Simulation summary

* TiCu2Al4 [R3m, No. 160], (11-20)-oriented surface, 7.0 Å thick layer: r²SCAN density of states within about 0.2 eV of the Fermi level 0.512 states/eV per atom
* Sr3Cu2RuO9 [P-3m1, No. 164]: r²SCAN net magnetic moment 0.00 μB/atom
* Sr4MgFe2O6S2 [P-4m2, No. 115], at T = 600 K: r²SCAN lattice thermal conductivity 2.4 W/(m K), isotopically pure lattice thermal conductivity 2.4 W/(m K), lattice thermal conductivity in 100 nm grains 2.1 W/(m K), lattice thermal diffusivity 0.98 mm²/s, isochoric heat capacity 2.46 MJ/(m³ K), heat capacity weighted anharmonic linewidth percent of frequency 5.4
* Sr4LaMn5O13 [Pm, No. 6]: HSE06 sizes of the largest moments within atomic spheres (Mn) 3.23 μB
* YAgOSe [P4/nmm, No. 129]: r²SCAN computed band gap 1.54 eV
* PbAcO2I [P2_1/m, No. 11]: r²SCAN+rVV10 quadrupole coupling size (I) 91.8 MHz, highest NQR line (I) 24.3 MHz
* BaCuPS4 [I-4, No. 82]: r²SCAN with spin–orbit coupling valence spin splitting 0.00 meV, conduction spin splitting 6 meV
* HgSnS [P21/m]: HSE06 computed band gap 0.00 eV
* Sc6MoSb2 [P-62m, No. 189]: r²SCAN wavelength (dip in reflectance) 450 nm, reflectance (dip in reflectance) 43 %
* SeS2 [C2, No. 5]: r²SCAN with spin–orbit coupling undoped Seebeck coefficient (900 K) 250 μV/K
* MgCrO4 [I4_1/amd, No. 141]: HSE06 (remark: doubtful: it includes the strain energy of another functional's geometry) formation energy -1.86 eV/atom; vs experiment: MgCrO4 (phase not stated): formation enthalpy = -318.3 kcal/mol
* ZrTi3N4 [Cmmm, No. 65]: r²SCAN phonon-limited resistivity at 300 K 21.0 μΩ cm
* H2InAsO5 [P-1, No. 2], Si_As, 1-in-4 replacement: r²SCAN (remark: doubtful) computed widest gap near the Fermi level 2.465 eV
* BaSrO2 [R-3m, No. 166]: r²SCAN0 volume 18.9 Å³/atom
* BaNi2N4 [Cmmm, No. 65]: r²SCAN elastic constant (C44) 9.9 GPa, elastic constant (C55) 13.8 GPa, elastic constant (C66) 32.9 GPa
* NbVSn [I4mm, No. 107]: r²SCAN site moments (Nb) -0.30 μB, site moments (V) 0.65 μB